DFT results

Within MACE-MPA-0 (machine-learned potential), Ru2CoAl4 (P4/mmm) is found to have a formation energy per atom of -0.55 eV atom⁻¹.